Simulation summary

SrSm$_2$Se$_4$ [I$\bar{4}$2d]; r2SCAN+rVV10; volume of the unit cell (28 atoms) 714.3 Å³; volume per atom 25.51 Å³
Rb3AuI2 [I4/mmm]; LDA; volume of the unit cell 509.2 Å³; number of atoms in the cell 12
CaPd$_2$P$_2$ [I4/mmm]; r2SCAN; volume of the unit cell (Z = 2) 166.8 Å³
ZnAl$_2$O$_4$ spinel; PBE; volume of the unit cell 546.8 Å³; number of formula units Z 8
Li$_2$BaTe$_2$ [I4/mmm]; r2SCAN; volume of the unit cell (10 atoms) 287.3 Å³
NiCuAl$_2$ [P4/mmm]; PW91; volume of the unit cell 51.00 Å³; number of atoms in the cell 4
MgZrPd2 [Cmcm]; r2SCAN; volume of the unit cell (16 atoms) 285.9 Å³
RhCu$_2$Al$_6$ [C2/m]; PET-OMat-S (machine-learned potential); volume of the unit cell (18 atoms) 298.0 Å³
MgHfPd$_2$ [Fm$\bar{3}$m]; r2SCAN; volume of the unit cell 270.5 Å³; number of atoms in the cell 16
La$_2$MnHfO$_6$ [P4/mmm]; PBEsol; volume of the unit cell (Z = 1) 126.2 Å³
WMoN$_2$ [R3]; MACE-MPA-0 (machine-learned potential); volume of the unit cell (hexagonal axes) 357.6 Å³; number of atoms in the cell 36; volume per atom 9.934 Å³
CaBeB14 [Imma]; r2SCAN; volume of the unit cell 490.2 Å³; number of atoms in the cell 64; volume per atom 7.660 Å³
Ca$_4$Cd$_4$SiGe$_3$ [I4mm]; SevenNet-0 (machine-learned potential); volume of the unit cell 583.8 Å³; number of formula units Z 2
CuBe$_3$AlO$_5$ [P6$_3$mc]; r2SCAN+U; volume of the unit cell (Z = 2) 160.0 Å³; volume per atom 8.000 Å³
AlSb; PBE+D3; volume of the unit cell (Z = 4) 237.9 Å³
La$_3$Sb$_2$Te [P$\bar{3}$m1]; r2SCAN; volume of the unit cell 210.0 Å³; number of formula units Z 1
Rb$_2$Zn$_3$GeP$_4$ [C222]; r2SCAN; volume of the unit cell (Z = 2) 459.8 Å³
CaAg$_2$Ge$_2$ [Fmmm]; HSE06; volume of the unit cell (20 atoms) 412.4 Å³
CuAlC4N4 [P-43m]; PBEsol; volume of the unit cell 196.2 Å³; number of formula units Z 1
Ba$_2$Au$_4$InGe$_3$ [P$\bar{4}$m2]; r2SCAN; volume of the unit cell 235.5 Å³; number of formula units Z 1
AgCrSe2 [R3m]; PBE+U; volume of the unit cell (hexagonal axes) 265.0 Å³; number of formula units Z 3
PbInAlF6 [P312]; r2SCAN; volume of the unit cell (Z = 1) 158.2 Å³
Pb3CdTe4 [Imma]; r2SCAN; volume of the unit cell (32 atoms) 1066 Å³; volume per atom 33.31 Å³
TiRuNiAl [F$\bar{4}$3m]; PET-OMat-S (machine-learned potential); volume of the unit cell 215.4 Å³; number of formula units Z 4; volume per atom 13.46 Å³
CoP$_2$ [Pa$\bar{3}$]; r2SCAN; volume of the unit cell (Z = 4) 158.8 Å³; volume per atom 13.23 Å³
CaMn$_2$N$_2$ [P$\bar{3}$m1]; r2SCAN; volume of the unit cell 63.15 Å³; number of atoms in the cell 5
TaRhCu3Ni [R3m]; r2SCAN; volume of the unit cell (hexagonal axes) 223.2 Å³; number of formula units Z 3
Mg$_2$HfGeO$_6$ [R3]; SevenNet-0 (machine-learned potential); volume of the unit cell (hexagonal axes, Z = 3) 327.3 Å³
YbMg$_2$B$_6$ [P6/mmm]; r2SCAN; volume of the unit cell 91.71 Å³; number of atoms in the cell 9
Ti$_2$N$_2$O [Cmc2$_1$]; SevenNet-l3i5 (machine-learned potential); volume of the unit cell 335.3 Å³; number of atoms in the cell 20
Y$_4$AsS$_3$ [I4/mmm]; PBEsol; volume of the unit cell (Z = 2) 339.8 Å³; volume per atom 21.24 Å³
Cd$_4$Se$_2$STe [Cmmm]; LDA; volume of the unit cell (16 atoms) 350.9 Å³; volume per atom 21.93 Å³